Computed values

Task: estimate the r²SCAN result for perovskite potassium magnesium hydride.
Answer: average Bader volume of K 18.8 Å3, average Bader volume of Mg 6.1 Å3 and average Bader volume of H 12.9 Å3

Q: What does r²SCAN give for Ni6PtCu5 [Immm]?
A: The average Bader volume of Ni is 10.9 Å3, the average Bader volume of Pt is 16.5 Å3 and the average Bader volume of Cu is 10.7 Å3.

Task: estimate the r2SCAN+rVV10 result for K4LiCe3Se8 [R-3m].
Answer: average Bader volume of K 21.5 Å3, average Bader volume of Li 4.4 Å3, average Bader volume of Ce 20.1 Å3 and average Bader volume of Se 40.0 Å3

Task: estimate the r²SCAN result for KTi2H2F11 [P-1].
Answer: average Bader volume of K 19.4 Å3, average Bader volume of Ti 6.6 Å3, average Bader volume of H 1.1 Å3 and average Bader volume of F 16.3 Å3

Q: What does r²SCAN give for LaNi2GaP [P4/nmm]?
A: The average Bader volume of La is 19.7 Å3, the average Bader volume of Ni is 13.6 Å3, the average Bader volume of Ga is 16.0 Å3 and the average Bader volume of P is 17.6 Å3.

Q: What does r2SCAN+U give for HfTiMoO6 [P42nm]?
A: The average Bader volume of Hf is 9.9 Å3, the average Bader volume of Ti is 6.9 Å3, the average Bader volume of Mo is 10.6 Å3 and the average Bader volume of O is 12.7 Å3.

Q: What does r²SCAN give for LiAmTi2O6 [Pmc21]?
A: The average Bader volume of Li is 3.5 Å3, the average Bader volume of Am is 15.9 Å3, the average Bader volume of Ti is 7.0 Å3 and the average Bader volume of O is 13.0 Å3.

Q: What does r²SCAN give for Ti6WAl3 [P21/m]?
A: The average Bader volume of Ti is 12.7 Å3, the average Bader volume of W is 26.0 Å3 and the average Bader volume of Al is 20.6 Å3.

Task: estimate the r²SCAN result for FrRbSeO3 [P-3m1].
Answer: average Bader volume of Fr 39.4 Å3, average Bader volume of Rb 26.2 Å3, average Bader volume of Se 20.4 Å3 and average Bader volume of O 18.0 Å3

Task: estimate the r2SCAN+rVV10 result for La6Ge2SiSe3 [C2/m].
Answer: average Bader volume of La 23.8 Å3, average Bader volume of Ge 36.4 Å3, average Bader volume of Si 36.3 Å3 and average Bader volume of Se 34.9 Å3

Task: estimate the r2SCAN+U+rVV10 result for Rb3VBr6 [P21/c].
Answer: average Bader volume of Rb 29.0 Å3, average Bader volume of V 10.3 Å3 and average Bader volume of Br 41.3 Å3

Q: What does r²SCAN give for La3WO6(BO3) [P63]?
A: The average Bader volume of La is 18.0 Å3, the average Bader volume of W is 9.2 Å3, the average Bader volume of B is 1.5 Å3 and the average Bader volume of O is 13.9 Å3.

Task: estimate the r²SCAN result for La6SnGe2 [Immm].
Answer: average Bader volume of La 30.0 Å3, average Bader volume of Sn 45.1 Å3 and average Bader volume of Ge 29.9 Å3

Task: estimate the r²SCAN result for Sc8CTe3Se3 [R-3m].
Answer: average Bader volume of Sc 13.1 Å3, average Bader volume of C 19.9 Å3, average Bader volume of Te 41.7 Å3 and average Bader volume of Se 33.4 Å3

Task: estimate the r2SCAN+rVV10 result for Ba6PdPt2 [P-31m].
Answer: average Bader volume of Ba 45.8 Å3, average Bader volume of Pd 42.3 Å3 and average Bader volume of Pt 42.9 Å3

Q: What does r²SCAN give for Ti5NiSn2 [Pm]?
A: The average Bader volume of Ti is 13.4 Å3, the average Bader volume of Ni is 17.5 Å3 and the average Bader volume of Sn is 26.5 Å3.

Task: estimate the r²SCAN result for LaPd3S4 [Pm-3n].
Answer: average Bader volume of La 19.1 Å3, average Bader volume of Pd 18.7 Å3 and average Bader volume of S 19.9 Å3

Q: What does r2SCAN+U give for CsNp2O7 [Pm]?
A: The average Bader volume of Cs is 33.7 Å3, the average Bader volume of Np is 14.5 Å3 and the average Bader volume of O is 15.9 Å3.

Task: estimate the r2SCAN+rVV10 result for Rb6AlP3 [P21/m].
Answer: average Bader volume of Rb 28.3 Å3, average Bader volume of Al 10.4 Å3 and average Bader volume of P 45.8 Å3

Task: estimate the r²SCAN result for Ra3EuTa2O9 [P-3m1].
Answer: average Bader volume of Ra 25.7 Å3, average Bader volume of Eu 15.9 Å3, average Bader volume of Ta 9.3 Å3 and average Bader volume of O 13.8 Å3

Task: estimate the r²SCAN result for LuAc2SbO7 [Imma].
Answer: average Bader volume of Lu 12.2 Å3, average Bader volume of Ac 21.2 Å3, average Bader volume of Sb 9.4 Å3 and average Bader volume of O 14.8 Å3

Q: What does r²SCAN give for SmNiSi3 [Cmmm]?
A: The average Bader volume of Sm is 17.3 Å3, the average Bader volume of Ni is 14.5 Å3 and the average Bader volume of Si is 17.3 Å3.

Q: What does r²SCAN give for CsAlF4·2H2O [C2/c]?
A: The average Bader volume of Cs is 34.8 Å3, the average Bader volume of Al is 3.1 Å3, the average Bader volume of O is 16.9 Å3, the average Bader volume of H is 1.4 Å3 and the average Bader volume of F is 15.6 Å3.

Task: estimate the r²SCAN result for CaMg5In6 [Immm].
Answer: average Bader volume of Ca 14.6 Å3, average Bader volume of Mg 8.8 Å3 and average Bader volume of In 37.4 Å3